We ran r²SCAN on a neutral O vacancy (next to 2 Bi) in Ba4FeBi3O12 [Im-3m] (40-atom cell) (remark: doubtful) and found that its DOS spin polarization near EF is 9.58 % and its total magnetic moment per cell is 8.36 μ_B.
When Co2Ga2Se5 [#164] is calculated with v2-sregTM, the DOS spin polarization near EF is 98.48 % and the max. atomic spin moment ms is 1.138 μ_B.
We ran GGA-PBEsol on Sr2CuGe [#160] and found that its DOS spin polarization near EF is -3.23 %, its max. atomic spin moment ms is 0.025 μ_B, its Poisson's ratio (Voigt–Reuss–Hill average) is 0.290, its polycrystalline P-wave velocity is 3.011 km s⁻¹, its polycrystalline transverse sound velocity is 1.637 km s⁻¹ and its elastic Debye temperature θD is 171.8 K.
We ran r²SCAN on Mn2CoSn [#216] (remark: doubtful: the run may have ended in a false, metastable or unconverged electronic or spin state) and found that its DOS spin polarization near EF is 44.62 % and its max. atomic spin moment ms is 3.921 μ_B.
When a Ru atom occupying a Cu lattice site (Ru_Cu) in orthorhombic SrCuO2 (1-in-8 replacement) is calculated with GGA-PBEsol (remark: doubtful), the DOS spin polarization near EF is -16.77 % and the total magnetic moment per cell is 2.728 μ_B.
When LaTi2InC [P4/mmm] (on the lattice of LaTi2AlC) is calculated with SCAN+rVV10, the DOS spin polarization near EF is 27.82 % and the max. atomic spin moment ms is 0.565 μ_B.
We ran r²SCAN+D3(BJ) on Hf2VSe6 [#148] and found that its DOS spin polarization near EF is 71.03 % and its max. atomic spin moment ms is 1.544 μ_B.
When HfCoNiGa [F-43m] is calculated with GGA-PBEsol, the DOS spin polarization near EF is -18.65 %.